First-principles data

Ta2Nb3V (space group R-3m)
functional: r²SCAN
calculated band gap: 0.00 eV

Mg3BeSe4 (space group I-42m)
functional: HSE
calculated band gap: 3.75 eV

PdNiCo6 (space group Pmm2)
functional: AM05
calculated band gap: 0.00 eV

YN (space group P63/mmc)
functional: HSE
calculated band gap: 0.67 eV
measured: YN (Fm-3m): band gap 1.5 eV

Mg5STe4 (space group I-4m2)
functional: r2SCAN50
calculated band gap: 5.33 eV

SnErCsI6 (space group P312)
functional: r2SCAN+rVV10
remark: 4f levels left out
calculated band gap: 3.07 eV

CrCa2N2 (space group C2/m)
functional: HSE
calculated band gap: 0.39 eV

Zr5NbC6 (space group P-3m1), in the unit cell of NbTi5C6
functional: r²SCAN
calculated band gap: 0.00 eV

InAl2BN4 (space group P-42m), at 5 GPa
functional: HSE
calculated band gap: 3.46 eV

AuLaTe2 (space group P-42_1m)
functional: HSE
calculated band gap: 0.96 eV

Cr2MnTeO8 (space group Cmmm)
functional: HSE
calculated band gap: 1.49 eV

NbAlBa2O6 (space group Fm-3m)
functional: HSE
calculated band gap: 4.49 eV